Crystal & Symmetry & Case & Theory & Result \\
\hline
K2MnGeF6 & R-3, #148 & spins up-up-down & r²SCAN50 & max. atomic spin moment ms 4.688 μ_B \\
zinc-blende cadmium telluride & F-43m, #216 & migration of the silver interstitial, 1+ charge state & DFT-HSE06 & migration barrier in all three dimensions 0.18 eV \\
Sr6CuAu2 & Pnnm, #58 & - & DFT-r2SCAN & plasma frequency ωp 1.92 eV; rms band velocity at the Fermi level 3.23 ×10⁵ m/s; resistivity–mean free path product (ρλ) 47.7 ×10⁻¹⁶ Ω m²; minimum unscreened plasma frequency 1.80 eV; max. plasma freq. 2.08 eV; product of resistivity and electron mean free path along the most favourable axis 41.2 ×10⁻¹⁶ Ω m² \\
ordered Ga0.6Al0.4As0.8Sb0.2 & Cm, #8 & - & DFT-r2SCAN & lattice constant a 13.53 Å; unit cell dimension b 4.079 Å; cell parameter along the c axis 9.995 Å; crystal density 4.739 g/cm³; average distance from each atom to its closest neighbor 2.473 Å; angle between the a and c axes of the conventional cell 119.5 deg \\
YSc7O7 & F-43m, #216 & - & DFT-r2SCAN & bulk elastic modulus 167 GPa \\
CsNaPo & P4/nmm, #129 & - & r²SCAN+rVV10 & energy above the hull (EAH) 0.0 meV per atom; atomisation energy per atom 2.55 eV/atom; crystal density 4.80 g/cm³; ΔEf with SOC -1.033 eV/atom \\
Cs3Ag2F7 & I4/mmm & - & DFT-r2SCAN & total magnetic moment per atom 0.00 Bohr magnetons per atom \\
Pr3WO6Cl3 & P63/m & at 300 K & DFT-r2SCAN & ω at 50% κph accumulation 52 cm-1; ω at 90% κph accumulation 215 cm-1 \\